r2SCAN run on ScCu₃Ga₂ (space group P6₃/mmc, #194) finished: B_0 = 118 GPa
r²SCAN+rVV10 run on LuOBr (space group P4/nmm, #129) finished: B_0 = 43 GPa
r2SCAN run on Sc₂CuAl₉ (space group P4/mmm, #123) finished: B_0 = 95 GPa
r²SCAN+rVV10 run on CoScTe (space group F-43m, #216) finished: B_0 = 125 GPa
r2SCAN run on Y₄Ni₆Al₂₃ (space group C2/m, #12) finished: B_0 = 106 GPa
r²SCAN+U run on NaAgNi₃O₈ (space group R-3m, #166) finished: B_0 = 64 GPa
r2SCAN run on ZnB4O7 (space group Cmcm) finished: B_0 = 237 GPa
r2SCAN run on ZnCrN₂ (space group Pna2₁, #33) finished: B_0 = 181 GPa
rVV10 run on HgSnSe₂ (space group P4/mmm, #123) finished: B_0 = 52 GPa
r2SCAN run on Pt₄B₃ (space group C2/c, #15) finished: B_0 = 233 GPa
r2SCAN run on MgVO₂ (space group P2/c, #13) finished: B_0 = 177 GPa
PET-MAD-S 1.6 (machine-learned potential) run on LuMoO₄F (space group P-1, #2) finished: B_0 = 51 GPa